DFT results

According to r2SCAN+SOC, electrons in Cu₂Ga₂Se₃Te (C2) (remark: The undoped crystal's own electrons and holes change the coefficient by 10 μV/K or more up to 10¹⁸ per cm³ at 900 K, and the second set's often at heavier doping and lower temperature too. Those values hang on the gap, and on giving electrons and holes the same relaxation time. r2SCAN usually makes a gap too narrow. HSE06 gives these bands a gap of 1.22 eV) has a 300 K Seebeck coefficient when doped to 1e+18 carriers per cubic centimeter of -180 uV/K and a 300 K Seebeck coefficient when doped to 1e+19 carriers per cubic centimeter of -60 uV/K.
According to HSE06, holes in B₃O₆Sm (C2/c) has a 300 K Seebeck coefficient when doped to 1e+18 carriers per cubic centimeter of 643 uV/K, a 300 K Seebeck coefficient when doped to 1e+19 carriers per cubic centimeter of 445 uV/K, a 300 K Seebeck coefficient when doped to 1e+20 carriers per cubic centimeter of 251 uV/K and a 300 K Seebeck coefficient when doped to 1e+21 carriers per cubic centimeter of 94 uV/K.
According to HSE06+SOC, holes in KNa2BN2 (I4/mmm) has a 300 K Seebeck coefficient when doped to 1e+18 carriers per cubic centimeter of 752 uV/K, a 300 K Seebeck coefficient when doped to 1e+19 carriers per cubic centimeter of 554 uV/K, a 300 K Seebeck coefficient when doped to 1e+20 carriers per cubic centimeter of 356 uV/K and a 300 K Seebeck coefficient when doped to 1e+21 carriers per cubic centimeter of 166 uV/K.
At the HSE06 level, holes in DyRh3C (Pm-3m) shows a 300 K Seebeck coefficient when doped to 1e+18 carriers per cubic centimeter of -6 uV/K, a 300 K Seebeck coefficient when doped to 1e+19 carriers per cubic centimeter of -6 uV/K, a 300 K Seebeck coefficient when doped to 1e+20 carriers per cubic centimeter of -6 uV/K and a 300 K Seebeck coefficient when doped to 1e+21 carriers per cubic centimeter of 17 uV/K.
According to r2SCAN+SOC, holes in In2HfS3 (P21/m) (remark: The undoped crystal's own electrons and holes change the coefficient by 10 μV/K or more up to 10¹⁹ per cm³ at 300 K, up to 10²⁰ at 600 K and up to 10²⁰ at 900 K, and the second set's often at heavier doping and lower temperature too. Those values, of which some even have their sign reversed, hang on the gap, and on giving electrons and holes the same relaxation time. r2SCAN usually makes a gap too narrow. HSE06 gives these bands a gap of 0.11 eV) has a 300 K Seebeck coefficient when doped to 1e+18 carriers per cubic centimeter of 7 uV/K, a 300 K Seebeck coefficient when doped to 1e+19 carriers per cubic centimeter of 92 uV/K, a 300 K Seebeck coefficient when doped to 1e+20 carriers per cubic centimeter of 88 uV/K and a 300 K Seebeck coefficient when doped to 1e+21 carriers per cubic centimeter of 12 uV/K.
According to r2SCAN+SOC, electrons in AlAsGa₂Te₃ (Cm) (remark: The undoped crystal's own electrons and holes change the coefficient by 10 μV/K or more up to 10¹⁸ per cm³ at 600 K and up to 10¹⁹ at 900 K, and the second set's often at heavier doping and lower temperature too. Those values hang on the gap, and on giving electrons and holes the same relaxation time. r2SCAN usually makes a gap too narrow. HSE06 gives these bands a gap of 0.75 eV) has a 300 K Seebeck coefficient when doped to 1e+18 carriers per cubic centimeter of -435 uV/K, a 300 K Seebeck coefficient when doped to 1e+19 carriers per cubic centimeter of -247 uV/K, a 300 K Seebeck coefficient when doped to 1e+20 carriers per cubic centimeter of -104 uV/K and a 300 K Seebeck coefficient when doped to 1e+21 carriers per cubic centimeter of -31 uV/K.
According to r2SCAN+SOC, holes in O₅SiSr₃ (I4/mcm) has a 300 K Seebeck coefficient when doped to 1e+18 carriers per cubic centimeter of 778 uV/K, a 300 K Seebeck coefficient when doped to 1e+19 carriers per cubic centimeter of 579 uV/K, a 300 K Seebeck coefficient when doped to 1e+20 carriers per cubic centimeter of 382 uV/K and a 300 K Seebeck coefficient when doped to 1e+21 carriers per cubic centimeter of 187 uV/K.
At the r2SCAN+SOC level, electrons in GaIn₃O₆ (R-3) shows a 300 K Seebeck coefficient when doped to 1e+18 carriers per cubic centimeter of -296 uV/K, a 300 K Seebeck coefficient when doped to 1e+19 carriers per cubic centimeter of -123 uV/K and a 300 K Seebeck coefficient when doped to 1e+20 carriers per cubic centimeter of -32 uV/K.
At the HSE06+SOC level, electrons in spinel CdS₄Sc₂ shows a 300 K Seebeck coefficient when doped to 1e+18 carriers per cubic centimeter of -341 uV/K, a 300 K Seebeck coefficient when doped to 1e+19 carriers per cubic centimeter of -159 uV/K and a 300 K Seebeck coefficient when doped to 1e+20 carriers per cubic centimeter of -46 uV/K.
At the r2SCAN+SOC level, holes in BaCu₂Se₂ (I4/mmm) (remark: The undoped crystal's own electrons and holes change the coefficient by 10 μV/K or more up to 10¹⁸ per cm³ at 600 K and up to 10¹⁹ at 900 K, and the second set's often at heavier doping and lower temperature too. Those values, of which some even have their sign reversed, hang on the gap, and on giving electrons and holes the same relaxation time. r2SCAN usually makes a gap too narrow. HSE06 gives these bands a gap of 1.16 eV) shows a 300 K Seebeck coefficient when doped to 1e+18 carriers per cubic centimeter of 578 uV/K, a 300 K Seebeck coefficient when doped to 1e+19 carriers per cubic centimeter of 384 uV/K, a 300 K Seebeck coefficient when doped to 1e+20 carriers per cubic centimeter of 216 uV/K and a 300 K Seebeck coefficient when doped to 1e+21 carriers per cubic centimeter of 108 uV/K.
According to HSE06+SOC, holes in MgZn2Te3 (Cc) has a 300 K Seebeck coefficient when doped to 1e+18 carriers per cubic centimeter of 480 uV/K, a 300 K Seebeck coefficient when doped to 1e+19 carriers per cubic centimeter of 286 uV/K, a 300 K Seebeck coefficient when doped to 1e+20 carriers per cubic centimeter of 117 uV/K and a 300 K Seebeck coefficient when doped to 1e+21 carriers per cubic centimeter of 32 uV/K.
According to r2SCAN+SOC, holes in AlO₄P (I-4) (remark: The holes are so heavy that they may hop rather than move in bands, which the calculation assumes) has a 300 K Seebeck coefficient when doped to 1e+18 carriers per cubic centimeter of 770 uV/K, a 300 K Seebeck coefficient when doped to 1e+19 carriers per cubic centimeter of 572 uV/K, a 300 K Seebeck coefficient when doped to 1e+20 carriers per cubic centimeter of 375 uV/K and a 300 K Seebeck coefficient when doped to 1e+21 carriers per cubic centimeter of 192 uV/K.
At the HSE06 level, electrons in CsHoS2 (R-3m) shows a 300 K Seebeck coefficient when doped to 1e+18 carriers per cubic centimeter of -507 uV/K, a 300 K Seebeck coefficient when doped to 1e+19 carriers per cubic centimeter of -311 uV/K, a 300 K Seebeck coefficient when doped to 1e+20 carriers per cubic centimeter of -134 uV/K and a 300 K Seebeck coefficient when doped to 1e+21 carriers per cubic centimeter of -35 uV/K.
According to HSE06+SOC, holes in Ga₂Se₄Sn (Cccm) has a 300 K Seebeck coefficient when doped to 1e+18 carriers per cubic centimeter of 444 uV/K, a 300 K Seebeck coefficient when doped to 1e+19 carriers per cubic centimeter of 251 uV/K, a 300 K Seebeck coefficient when doped to 1e+20 carriers per cubic centimeter of 100 uV/K and a 300 K Seebeck coefficient when doped to 1e+21 carriers per cubic centimeter of 32 uV/K.
At the HSE06+SOC level, holes in cubic AlF₆K₂Li shows a 300 K Seebeck coefficient when doped to 1e+18 carriers per cubic centimeter of 813 uV/K, a 300 K Seebeck coefficient when doped to 1e+19 carriers per cubic centimeter of 614 uV/K, a 300 K Seebeck coefficient when doped to 1e+20 carriers per cubic centimeter of 416 uV/K and a 300 K Seebeck coefficient when doped to 1e+21 carriers per cubic centimeter of 221 uV/K.
At the r2SCAN+SOC level, electrons in Ge₂LaO₇Sc (C2) shows a 300 K Seebeck coefficient when doped to 1e+18 carriers per cubic centimeter of -406 uV/K, a 300 K Seebeck coefficient when doped to 1e+19 carriers per cubic centimeter of -215 uV/K and a 300 K Seebeck coefficient when doped to 1e+20 carriers per cubic centimeter of -70 uV/K.
According to r2SCAN+SOC, electrons in PtSe₂ (R-3m) (remark: The undoped crystal's own electrons and holes change the coefficient by 10 μV/K or more up to 10¹⁸ per cm³ at 300 K, up to 10²⁰ at 600 K and up to 10²⁰ at 900 K, and the second set's often at heavier doping and lower temperature too. Those values hang on the gap, and on giving electrons and holes the same relaxation time. r2SCAN usually makes a gap too narrow. HSE06 gives these bands a gap of 0.46 eV) has a 300 K Seebeck coefficient when doped to 1e+18 carriers per cubic centimeter of -363 uV/K, a 300 K Seebeck coefficient when doped to 1e+19 carriers per cubic centimeter of -373 uV/K, a 300 K Seebeck coefficient when doped to 1e+20 carriers per cubic centimeter of -193 uV/K and a 300 K Seebeck coefficient when doped to 1e+21 carriers per cubic centimeter of -63 uV/K.
At the r2SCAN+SOC level, electrons in AlCuSSe (I2₁2₁2₁) shows a 300 K Seebeck coefficient when doped to 1e+18 carriers per cubic centimeter of -308 uV/K, a 300 K Seebeck coefficient when doped to 1e+19 carriers per cubic centimeter of -132 uV/K and a 300 K Seebeck coefficient when doped to 1e+20 carriers per cubic centimeter of -55 uV/K.
At the HSE06+SOC level, holes in Ca3Al3NbSi2O14 (P321) (remark: The holes are so heavy that they may hop rather than move in bands, which the calculation assumes) shows a 300 K Seebeck coefficient when doped to 1e+18 carriers per cubic centimeter of 747 uV/K, a 300 K Seebeck coefficient when doped to 1e+19 carriers per cubic centimeter of 549 uV/K, a 300 K Seebeck coefficient when doped to 1e+20 carriers per cubic centimeter of 354 uV/K and a 300 K Seebeck coefficient when doped to 1e+21 carriers per cubic centimeter of 175 uV/K.
According to HSE06+SOC, electrons in AgO₇ScV₂ (C2) has a 300 K Seebeck coefficient when doped to 1e+18 carriers per cubic centimeter of -673 uV/K, a 300 K Seebeck coefficient when doped to 1e+19 carriers per cubic centimeter of -475 uV/K, a 300 K Seebeck coefficient when doped to 1e+20 carriers per cubic centimeter of -280 uV/K and a 300 K Seebeck coefficient when doped to 1e+21 carriers per cubic centimeter of -108 uV/K.
At the HSE06+SOC level, holes in ScPS4 (P-1) shows a 300 K Seebeck coefficient when doped to 1e+18 carriers per cubic centimeter of 597 uV/K, a 300 K Seebeck coefficient when doped to 1e+19 carriers per cubic centimeter of 400 uV/K, a 300 K Seebeck coefficient when doped to 1e+20 carriers per cubic centimeter of 210 uV/K and a 300 K Seebeck coefficient when doped to 1e+21 carriers per cubic centimeter of 76 uV/K.
According to HSE06+SOC, electrons in O₃Te (R-3c) has a 300 K Seebeck coefficient when doped to 1e+18 carriers per cubic centimeter of -410 uV/K, a 300 K Seebeck coefficient when doped to 1e+19 carriers per cubic centimeter of -219 uV/K and a 300 K Seebeck coefficient when doped to 1e+20 carriers per cubic centimeter of -73 uV/K.
At the HSE06+SOC level, electrons in InGa3O6 (Cm) shows a 300 K Seebeck coefficient when doped to 1e+18 carriers per cubic centimeter of -324 uV/K, a 300 K Seebeck coefficient when doped to 1e+19 carriers per cubic centimeter of -144 uV/K and a 300 K Seebeck coefficient when doped to 1e+20 carriers per cubic centimeter of -38 uV/K.
According to HSE06+SOC, holes in AlBiS₃ (P2₁/c) has a 300 K Seebeck coefficient when doped to 1e+18 carriers per cubic centimeter of 567 uV/K, a 300 K Seebeck coefficient when doped to 1e+19 carriers per cubic centimeter of 373 uV/K, a 300 K Seebeck coefficient when doped to 1e+20 carriers per cubic centimeter of 208 uV/K and a 300 K Seebeck coefficient when doped to 1e+21 carriers per cubic centimeter of 93 uV/K.